DFT results

Q: What does DFT-r2SCAN give for Ge2 In1 Sm2 (P4/mbm, no. 127)?
A: The field gradient Vzz (In) is -8.47 ×10²¹ V/m², the field gradient's asymmetry (In) is 0.00, the quadrupole coupling size (In) is 158 MHz, the highest NQR line (In) is 26.4 MHz, the field gradient Vzz (Ge) is -11.2 ×10²¹ V/m² and the field gradient's asymmetry (Ge) is 0.12.

Q: What does r²SCAN+SOC give for C1 Mg5 (R-3m, no. 166) (remark: doubtful: it includes the strain energy of another functional's geometry)?
A: The energy of formation is 0.24 eV/atom.

Q: What does DFT-r2SCAN give for Hg2 Mg1 S4 Zn1 (I-42m, no. 121)?
A: The energy of formation is -0.77 eV/atom.

Q: What does DFT-r2SCAN give for Ge4 Ir5 La2 (Fmmm, no. 69)?
A: The interband ε2 (0.5 eV) is 80, the interband ε2 (0.75 eV) is 32, the interband ε2 (1 eV) is 16, the interband ε2 (1.25 eV) is 15, the interband ε2 (1.5 eV) is 17 and the interband ε2 (2 eV) is 15.

Task: estimate the DFT-r2SCAN result for WC-type tantalum monocarbide (applied [11-20]–[1-100] shear of +3.38%).
Answer: density of states within about 0.2 eV of the Fermi level 0.792 states/eV per atom, mean Fermi velocity 3.792 10⁵ m/s, energy relative to the unstrained cell 7.585 meV/atom and shear stress 6.182 GPa

Q: What does r²SCAN with HSE06 band edges give for Sc on Mg's site in Mg3P2 (Ia-3) (remark: further charges may be stable)?
A: The zero phonon line (hole capture at charge 0) is 2.05 eV, the relaxation energy (hole capture at charge 0) is 0.17 eV, the emission peak if radiative (hole capture at charge 0) is 1.89 eV and the emission width at 300 K (hole capture at charge 0) is 0.22 eV.

Q: What does PBEsol+DMFT give for Ca1 Mn2 N1 P1 (Cmcm, no. 63)?
A: The largest lasting moment of a d shell in the paramagnet is 1.104 μB, the largest instantaneous moment of a d shell is 2.242 μB and the mass enhancement of the quasiparticles is 2.401.

Task: estimate the r²SCAN+rVV10 result for NiBi3 (P21/m).
Answer: interband ε2 (3 eV) 18 and interband ε2 (5 eV) 6.1

Task: estimate the HSE06+SOC result for Al2 As1 Sb1 (P-4m2, no. 115).
Answer: undoped Seebeck coefficient with scattering by density of states (600 K) -734 μV/K and undoped Seebeck coefficient with scattering by density of states (900 K) -526 μV/K

Task: estimate the DFT-r2SCAN result for As2 La1 Ni3 (C2/m, no. 12).
Answer: plasma frequency 2.84 eV, rms Fermi velocity 2.53 ×10⁵ m/s, resistivity times mean free path 17.0 ×10⁻¹⁶ Ω m², lowest plasma frequency 2.40 eV, highest plasma frequency 3.45 eV and resistivity times mean free path along best axis 11.9 ×10⁻¹⁶ Ω m²

Task: estimate the DFT-r2SCAN result for N5 Nb1 Ti4 (C2/m, no. 12).
Answer: field gradient Vzz (Nb) 1.27 ×10²¹ V/m², field gradient's asymmetry (Nb) 0.97, quadrupole coupling size (Nb) 9.83 MHz and highest NQR line (Nb) 1.51 MHz

Q: What does optB88-vdW give for Al4 N1 P3 (R3m, no. 160)?
A: The lowest optical phonon at the zone centre (negative if imaginary) is 88.08 cm⁻¹.

Task: estimate the DFT-r2SCAN result for Fe1 Sc2 Zr1 (Cmcm, no. 63).
Answer: field gradient Vzz (Sc) -0.92 ×10²¹ V/m², field gradient's asymmetry (Sc) 0.91, quadrupole coupling size (Sc) 4.87 MHz, highest NQR line (Sc) 0.952 MHz, field gradient Vzz (Zr) -5.08 ×10²¹ V/m² and field gradient's asymmetry (Zr) 0.80

Q: What does DFT-r2SCAN give for Co2 In5 Sc2 Zr2 (P2/m, no. 10)?
A: The density is 7.16 g/cm³, the energy above competing phases is 0 meV/atom, the cohesive energy is 4.14 eV/atom and the states at Fermi level is 0.53 per eV per atom.

Task: estimate the DFT-r2SCAN result for Co5 Cu1 Se8 (F-43m, no. 216).
Answer: nearest neighbours (Co–Se) 2.35 Å and nearest neighbours (Cu–Se) 2.37 Å

Task: estimate the r²SCAN+rVV10 result for Rb6 S4 Zn1 (P6_3mc, no. 186).
Answer: computed band gap 2.05 eV

Task: estimate the DFT-HSE06 result for a carbon dopant on an oxygen site in wolframite-type magnesium tungsten oxide (4g site at (0.28, 0.39, 0.06)) (remark: further charges may be stable).
Answer: transition level above valence band (-1/-2) 3.31 eV and transition level below conduction band (-1/-2) 1.54 eV

Task: estimate the r²SCAN shifted to the HSE06 gap result for C1 Cs1 O3 Tl1 (C2/m, no. 12).
Answer: refractive index at 589 nm (at 16° from a) 1.73, refractive index at 589 nm (along b) 1.83 and refractive index at 589 nm (at 22° from c) 1.86

Q: What does r²SCAN+rVV10 give for I-42d CuInTe2 (110)/F-43m CdSe (110) (remark: this method missed its lab check)?
A: The conduction offset (film less substrate) is 0.59 eV.

Q: What does r²SCAN+U give for Ag2NiMnO4 (P2/m) (at 600 K)?
A: The lattice thermal conductivity is 9.6 W/(m K), the isotopically pure lattice thermal conductivity is 9.6 W/(m K), the lattice thermal conductivity in 100 nm grains is 7.1 W/(m K), the lattice thermal diffusivity is 2.9 mm²/s, the isochoric heat capacity is 3.29 MJ/(m³ K) and the heat capacity weighted anharmonic linewidth percent of frequency is 2.3.

Task: estimate the DFT-r2SCAN result for the Mössbauer hyperfine parameters of 119Sn in Ir2 Sn2 Zn1 (Immm, no. 71).
Answer: isomer shift against CaSnO3 or SnO2 (Sn) 1.57 mm/s, quadrupole splitting (Sn) 0.54 mm/s, field gradient Vzz (Sn) -6.50 ×10²¹ V/m² and field gradient's asymmetry (Sn) 0.12

Task: estimate the DFT-r2SCAN result for La2Zn6Ga3 (P-62m).
Answer: electrons per atom (filled shells, Ga 4s) 1.4, band centre from the Fermi level (filled shells, Ga 4s) -6.49 eV, electrons per atom (filled shells, Ga 4p) 3.0 and band centre from the Fermi level (filled shells, Ga 4p) -2.29 eV

Task: estimate the DFT-PBEsol result for La2Zn2AlIn (Cm).
Answer: volume 23.3 Å³/atom

Q: What does HSE06+SOC give for n-type conduction in As4 Ge1 Si1 Zn2 (I-4, no. 82)?
A: The Seebeck coefficient at 900 K (doping 1e+18 per cm³) is -565 μV/K, the Seebeck coefficient at 900 K (doping 1e+19 per cm³) is -372 μV/K, the Seebeck coefficient at 900 K (doping 1e+20 per cm³) is -206 μV/K and the Seebeck coefficient at 900 K (doping 1e+21 per cm³) is -103 μV/K.

Task: estimate the HISS result for Gd1 Ge1 Pd1 (P-62m, no. 189).
Answer: volume 19.7 Å³/atom

Q: What does DFT-r2SCAN give for A15 V3Au (Pm-3n, no. 223)?
A: The states at the Fermi level is 1.23 per eV per atom.

Q: What does DFT-r2SCAN give for a (111)-oriented surface of η-W3Co3N?
A: The surface energy is 2.68 J/m2.

Q: What does DFT-r2SCAN give for Nb1 Pt5 (Cmmm, no. 65)?
A: The energy of formation is -0.52 eV/atom.

Task: estimate the DFT-HSE06 result for lanthanum beryllate (La2Be2O5) (C2/c, no. 15).
Answer: computed band gap 5.67 eV

Q: What does DFT-r2SCAN give for the (110) surface of Ru2VGa (Fm-3m)?
A: The work function is 4.66 eV.

Q: What does PET-OMat-S (machine-learned potential) give for Li1 Pt1 Ti1 Tl1 (F-43m, no. 216)?
A: The bulk modulus is 118 GPa.

Q: What does DFT-r2SCAN give for Bi4 O11 V2 (Cm, no. 8)?
A: The bulk modulus is 51 GPa.